First-principles data

According to DFT-r2SCAN, N3SbSc4 in No. 194 has a phonon entropy at 50 K of 6.4 J/(mol K), a phonon entropy at 100 K of 32.8 J/(mol K), a phonon entropy at 200 K of 99.2 J/(mol K), a phonon entropy at 298 K of 157.6 J/(mol K), a phonon entropy at 600 K of 281.6 J/(mol K) and a phonon entropy at 1000 K of 380.0 J/(mol K). At the DFT-r2SCAN level, Si4Y2Zr3 in No. 14 shows a convex hull distance ΔE_hull of 0.0 meV per atom, an atomisation energy per atom of 5.83 eV per atom, a DOS(E_F) of 0.61 per eV per atom, a γ_bare of 12.87 mJ/(mol K²) and a mass density of 5.15 g/cm³. At the PBEsol+DMFT level, Co5NiTi in No. 123 shows a Sommerfeld coefficient of 94.71 mJ/(mol K²). According to DFT-r2SCAN, AgCr4InS8 thiospinel has a phonon entropy at 50 K of 28 J/(mol K), a phonon entropy at 100 K of 98 J/(mol K), a phonon entropy at 200 K of 248 J/(mol K), a phonon entropy at 298 K of 364 J/(mol K), a phonon entropy at 600 K of 592 J/(mol K) and a phonon entropy at 1000 K of 767 J/(mol K). According to DFT-r2SCAN, Ba4Cu3Pt in No. 25 has a convex hull distance ΔE_hull of 82 meV per atom, an atomisation energy per atom of 3.41 eV per atom, a DOS(E_F) of 0.74 per eV per atom, a γ_bare of 14.00 mJ/(mol K²), a mass density of 6.07 g/cm³ and a spin-orbit-corrected formation energy per atom of -0.208 eV per atom. At the DFT-r2SCAN level, AlAu4Zn5 in No. 12 shows a convex hull distance ΔE_hull of 72 meV per atom, an atomisation energy per atom of 2.66 eV per atom, a DOS(E_F) of 0.22 per eV per atom, a γ_bare of 5.2 mJ/(mol K²), a mass density of 12.22 g/cm³ and a spin-orbit-corrected formation energy per atom of -0.204 eV per atom. At the DFT-r2SCAN level, La4PPd12 in No. 107 shows a convex hull distance ΔE_hull of 0.0 meV per atom, an atomisation energy per atom of 4.89 eV per atom, a DOS(E_F) of 0.22 per eV per atom, a γ_bare of 8.8 mJ/(mol K²) and a mass density of 9.85 g/cm³. At the r²SCAN+DMFT at 600 K with a fixed double counting level, Co2Ga3La3 in No. 63 (double counting: fixed, bands: r2scan, kelvin: 600) shows a spectral weight on magnetic ions normalised to the total at the poorer edge of the DMFT energy gap, assigned 0 if there is no gap or a broad band sets it of 0.00 % and an electronic heat capacity coefficient by DMFT of 28.32 mJ/(mol K²). At the PBEsol+DMFT level, Te6TiZr2 in No. 148 shows a Sommerfeld coefficient of 7.704 mJ/(mol K²). According to DFT-r2SCAN, BaCaFeN2 in C2/m has a phonon entropy at 50 K of 12.5 J/(mol K), a phonon entropy at 100 K of 40.0 J/(mol K), a phonon entropy at 200 K of 91.0 J/(mol K), a phonon entropy at 298 K of 130.5 J/(mol K), a phonon entropy at 600 K of 209.5 J/(mol K) and a phonon entropy at 1000 K of 271.5 J/(mol K). According to DFT-r2SCAN, La3RhGa2 in Pnma has a convex hull distance ΔE_hull of 33 meV per atom, an atomisation energy per atom of 4.52 eV per atom, a DOS(E_F) of 0.79 per eV per atom, a γ_bare of 11.16 mJ/(mol K²) and a mass density of 6.67 g/cm³. According to DFT-r2SCAN, FeHf4S8 in C2/m has a convex hull distance ΔE_hull of 58 meV per atom, an atomisation energy per atom of 5.74 eV per atom, a DOS(E_F) of 0.31 per eV per atom, a γ_bare of 9.5 mJ/(mol K²), a mass density of 6.45 g/cm³ and a spin-orbit-corrected formation energy per atom of -1.604 eV per atom. According to DFT-r2SCAN, Mo2VW in No. 123 has a convex hull distance ΔE_hull of 10 meV per atom, an atomisation energy per atom of 6.08 eV per atom, a DOS(E_F) of 0.42 per eV per atom, a γ_bare of 3.92 mJ/(mol K²), a mass density of 11.73 g/cm³ and a spin-orbit-corrected formation energy per atom of -0.096 eV per atom. According to r²SCAN+rVV10, NaCl-type NpSb has a convex hull distance ΔE_hull of 0.0 meV per atom, an atomisation energy per atom of 4.74 eV per atom, a DOS(E_F) of 0.20 per eV per atom, a γ_bare of 0.92 mJ/(mol K²), a mass density of 9.48 g/cm³ and a spin-orbit-corrected formation energy per atom of -0.818 eV per atom. According to PBEsol+DMFT, CoPt2Ni in P4/mmm has a Sommerfeld coefficient of 61.28 mJ/(mol K²). At the DFT-r2SCAN level, BaMg2P2 in I4/mmm shows an entropy at 298.15 K of 151.05 J/(mol K).